DFT results

[MACE-MPA-0 (machine-learned potential)] Zr2NbSe6 in C2/m, two-dimensional structure, 1-layer slab (remark: doubtful: it includes the strain energy of another functional's geometry): formation energy = -1.13 eV/atom
[r2SCAN+rVV10] BaB2O4(11-20) [R3c]/PbS(111) [Fm-3m] stack: work of separation per unit area = 0.809 J m⁻², minimum atom–atom distance between film and substrate = 2.46 Å, interface dipole = -0.800 eV
[r2SCAN+rVV10 shifted to the HSE06 gap] Ba5Sb2O2 in C2/m: refractive index for 589 nm light polarised parallel to the b-axis = 3.33, refractive index at 589 nm at 47° to the c axis = 3.70, index of refraction at 31° to the a-axis for a wavelength of 589 nm = 3.90
[r2SCAN+rVV10] C14H13NO6 in P-1: hole effective mass at 17° from the c axis = 29 mₑ, hole mass 31° off [111] = 37 mₑ
[r2SCAN+rVV10] Cs6K3GaSb4 in P63/mmc: upper limit of the phonon spectrum = 201 cm^-1, highest LO phonon frequency at Γ = 201 cm^-1, mean vibrational frequency = 76 cm^-1, first-moment Debye temperature = 146 K, largest phonon band gap = 52 cm^-1, zero-point energy = 14.1 meV per atom
[DFT-r2SCAN] Sc2Ir2Ga3 in C2/m: elastic constant C44 = 83.8 GPa, elastic constant C55 = 73.6 GPa, elastic constant C66 = 41.3 GPa, elastic constant C15 = 4.2 GPa, elastic constant C25 = -6.7 GPa, elastic constant C35 = 32.8 GPa
[DFT-r2SCAN] Nb12SnSb3 in Pmmm: N(E_F) with SOC = 0.76 per eV per atom
[DFT-r2SCAN] K3AgF6 in P21/c: 3p-projected electron count per K site in the occupied bands = 6.0, normalized first moment of the occupied K 3p projected density of states about the VBM = -10.57 eV, 4d-projected electron count per Ag site in the occupied bands = 8.9, normalized first moment of the occupied Ag 4d projected density of states about the VBM = -3.50 eV, 2p-projected electron count per F site in the occupied bands = 5.7, normalized first moment of the occupied F 2p projected density of states about the VBM = -2.13 eV
[DFT-r2SCAN] Y6Ru5Ag in Immm: worst-axis ρ_0λ = 13.5 ×10⁻¹⁶ Ω m²
[r2SCAN+rVV10] ZnAl2Te4 in I-4, (102) surface: specific surface energy = 0.57 J m⁻²
[r2SCAN+rVV10] Rb2ZrI4Br2 in I4/mmm: m_e* = 1.30 mₑ
[a dielectric-dependent hybrid + SOC] β-(InxGa1−x)2O3 (x = 0.125)/β-Al0.25In0.25Ga1.5O3 heterojunction, (001) orientation, at the in-plane lattice constant of β-Al0.25In0.25Ga1.5O3 (remark: this method failed a lab check: barrier for holes): valence band offset (first layer relative to the second layer) = -0.012 eV
[r2SCAN+U] BiCr2SbO8 in Cmmm: Curie–Weiss temperature = -27 K
[DFT-r2SCAN] Lu3ScO6 in R-3: highest polar longitudinal optical phonon frequency = 654 cm^-1
[r2SCAN+rVV10] K2HfI2Br4 in I4/mmm: energy offset between the first and second valence bands = 0.00 eV
[DFT-r2SCAN] K2Cu3Ge5O14 in P-1: hole effective mass at 2° from the a axis = 16 mₑ
[HISS] SrMgAl4 in P6/mmm, -1% uniaxial deformation along [11-20] (remark: without LO-TO splitting): highest phonon wavenumber at q = 0 (without LO–TO splitting) = 361 cm^-1
[DFT-r2SCAN] La2Y4Sn3O2 in I4/mmm: worst-axis ρ_0λ = 66.9 ×10⁻¹⁶ Ω m², spin polarization P of the electric current = 25 %
[DFT-r2SCAN] Ni2Pt4Cu3 in C2/m (remark: metallic, and in good metals electrons carry most of the heat): B/G = 2.90, v_l = 4.50 km/s, shear wave velocity = 2.19 km/s, average sound velocity = 2.46 km/s, θ_Debye = 310 K, minimum phonon thermal conductivity = 0.89 W/mK
[DFT-r2SCAN] Hf in Cmcm: interband contribution to ε_2 at 0.5 eV = 55, interband contribution to ε_2 at 0.75 eV = 37, interband contribution to ε_2 at 1 eV = 31, interband contribution to ε_2 at 1.25 eV = 29, interband contribution to ε_2 at 1.5 eV = 26, interband contribution to ε_2 at 2 eV = 25
[r2SCAN+U] TlCdPuBr6 in P-31c: V_zz(Tl) = -1.54 ×10²¹ V/m², EFG asymmetry parameter η at the Tl site = 0.48, V_zz(Cd) = -0.32 ×10²¹ V/m², EFG asymmetry parameter η at the Cd site = 0.99, V_zz(Br) = -13.7 ×10²¹ V/m², EFG asymmetry parameter η at the Br site = 0.51
[DFT-r2SCAN] Ba2GeAs2 in P21/c (remark: without LO-TO splitting): highest phonon wavenumber at q = 0 (without LO–TO splitting) = 270 cm^-1
[DFT-r2SCAN] YMg3Ru in P21/m: Mg–Ru nearest-neighbor distance = 2.71 Å, Y–Ru nearest-neighbor distance = 2.72 Å
[TM] Fe3GeO4 in I-42m, using the Cu3GeO4 cell parameters: DOS within ~0.2 eV of E_F = 0.623 states/eV per atom, electron spin polarization in an energy window around E_F = -90.80 %, maximum site-projected spin moment = 3.318 Bohr magnetons
[r2SCAN + SOC] CdGa2SnAs4 in I-42m, free carriers (electrons) (remark: The undoped crystal's own electrons and holes change the coefficient by 10 μV/K or more up to 10¹⁸ per cm³ at 600 K and up to 10¹⁸ at 900 K, and the second set's often at heavier doping and lower temperature too. Those values hang on the gap, and on giving electrons and holes the same relaxation time. r2SCAN usually makes a gap too narrow. HSE06 gives these bands a gap of 0.57 eV): thermoelectric power at 300 K and a carrier density of 1e+18 cm⁻³ = -89 μV/K, thermoelectric power at 300 K and a carrier density of 1e+19 cm⁻³ = -35 μV/K
[rVV10] C32H16O6 in P21/c (remark: without LO-TO splitting): highest phonon wavenumber at q = 0 (without LO–TO splitting) = 3133 cm^-1
[r2SCAN + SOC] ZnBeTe2 in P-4m2: thermopower of the undoped material at 900 K assuming DOS-proportional scattering = -439 μV/K
[DFT-r2SCAN] CuAl in P212121: width of the hyperbolic frequency range = 0.00 eV, mean ε2 over 800–2500 nm (interband only, no Drude term) = 74
[DFT-r2SCAN] Ti7Bi in I4/mmm (remark: metallic, and in good metals electrons carry most of the heat): B/G = 2.69, v_l = 5.09 km/s, shear wave velocity = 2.54 km/s, average sound velocity = 2.84 km/s, θ_Debye = 322 K, minimum phonon thermal conductivity = 0.81 W/mK
[DFT-r2SCAN] Zr6GeAs3P2 in C2/m: 4d-projected electron count per Zr site in the occupied bands = 3.1, occupied Zr 4d band centre relative to E_F = -3.21 eV, 4s-projected electron count per Ge site in the occupied bands = 1.4, occupied Ge 4s band centre relative to E_F = -9.16 eV, 4p-projected electron count per Ge site in the occupied bands = 3.1, occupied Ge 4p band centre relative to E_F = -2.82 eV
[DFT-HSE06] SrLaAg2Si2 in P-3m1: computed E_g = 0.00 eV
[r2SCAN+U+rVV10] K2CdNiCl6 in R-3m: formation energy = -1.59 eV/atom